Computed values

[r2SCAN] Al3B3N5Sb [Amm2]: unit cell volume = 325.5 Å³, number of atoms in the cell = 24
[SevenNet-l3i5 (machine-learned potential)] LaBi2 [Cmmm]: unit cell volume (Z = 4) = 390.6 Å³